First-principles data

compound & space group & case & theory & remark & result \\
\hline
42.9Bi$_{2}$O$_{3}$·57.1BaO glass & - & - & r2SCAN+rVV10 & a learned potential made the glass & dens. 6.774 g/cm3; Young modulus 31.198 GPa; mean cation coordination number 5.012; average bond length 2.453 angstrom; energy of formation from the elements -1.875 eV/atom \\
CsBaNbS4 & P21/m & - & r2SCAN+rVV10 & - & effective electron mass in the b direction 0.90 m_e; electron effective mass at 9° from [10$\bar{1}$] 3.2 m_e; electron effective mass at 11° from [101] 3.6 m_e \\
Y3Au4Sn4 & Immm & - & r²SCAN & - & Y 4d orbital occupancy per atom 2.1; centre of gravity of the occupied Y 4d states with respect to the Fermi energy -2.55 eV; Au 5d orbital occupancy per atom 9.6; centre of gravity of the occupied Au 5d states with respect to the Fermi energy -5.26 eV; Sn 5s orbital occupancy per atom 1.4; centre of gravity of the occupied Sn 5s states with respect to the Fermi energy -8.11 eV \\
HfSn$_{3}$ intermetallic & Cmmm, orthorhombic & - & r²SCAN & - & crystallographic density D$_{x}$ 8.55 g/cm3; decomposition energy ΔE$_{d}$ (compound minus competing phases) 53 meV atom⁻¹; cohesive energy 4.18 eV/atom; N(E$_{F}$) 0.38 per eV per atom \\
Ti$_{3}$Ni$_{5}$ intermetallic & Ibam, orthorhombic & - & r²SCAN & - & ε″ (interband, 0.5 eV) 59; ε″ (interband, 0.75 eV) 37; ε″ (interband, 1 eV) 33; ε″ (interband, 1.25 eV) 29; ε″ (interband, 1.5 eV) 25; ε″ (interband, 2 eV) 27 \\
lead pyrovanadate (Pb$_{2}$V$_{2}$O$_{7}$) & P2$_{1}$/c, monoclinic & - & HSE06 & - & calculated E$_{g}$ 4.07 eV \\
BeHg$_{3}$TeS$_{3}$ & R3m, rhombohedral & uniaxially strained by -0.8% along [1$\bar{1}$00] & r²SCAN & - & strain energy E$_{s}$ 0.231 meV atom⁻¹; uniaxial stress (tension positive) -0.371 GPa \\
amorphous Y1O0.91N0.39 on GaN & - & - & dielectric-dependent PBE0 & a learned potential made the glass & calculated dielectric film band gap (E$_{g}$) 3.44 eV \\
Ag$_{2}$HgBr$_{2}$I$_{2}$ & P1, triclinic & biaxially strained by +0.75% in the (010) plane & PET-OMat-S (machine-learned potential) & - & atomic volume 37.5 Å^3/atom \\
Gd$_{0.625}$Bi$_{0.375}$VO$_{4}$ & I4$_{1}$/amd, tetragonal & disordered solid solution & r²SCAN & - & mixing enthalpy ΔH$_{mix}$ 1.3 meV atom⁻¹; enthalpic interaction parameter 0.033 eV per shared site; crystallographic density D$_{x}$ 5.78 g/cm3; deviation from Vegard's law, (V − V$_{Vegard}$)/V$_{Vegard}$ 0.0 % \\
Ba$_{4}$Bi$_{2}$O (barium bismuth oxide) & P2$_{1}$/m, monoclinic & positive charge carriers (holes) & r2SCAN + spin-orbit coupling & The undoped crystal's own electrons and holes change the coefficient by 10 μV/K or more up to 10¹⁸ per cm³ at 600 K and up to 10¹⁹ at 900 K, and the second set's often at heavier doping and lower temperature too. Those values hang on the gap, and on giving electrons and holes the same relaxation time. r2SCAN usually makes a gap too narrow. HSE06 gives these bands a gap of 0.61 eV & Seebeck coefficient at 900 K and a carrier concentration of 1e+18 cm⁻³ 38 μV/K; Seebeck coefficient at 900 K and a carrier concentration of 1e+19 cm⁻³ 366 μV/K; Seebeck coefficient at 900 K and a carrier concentration of 1e+20 cm⁻³ 222 μV/K; Seebeck coefficient at 900 K and a carrier concentration of 1e+21 cm⁻³ 62 μV/K \\
La(SO4)Br & C2/m & - & r²SCAN & - & lanthanum electric field gradient (V$_{zz}$) -4.10 ×10²¹ V/m²; EFG asymmetry parameter η at the La site 0.93; size of the La NMR quadrupolar coupling C$_{Q}$ 20.4 MHz; highest nuclear quadrupole resonance frequency of lanthanum 3.97 MHz; sulfur electric field gradient (V$_{zz}$) -1.92 ×10²¹ V/m²; EFG asymmetry parameter η at the S site 0.93 \\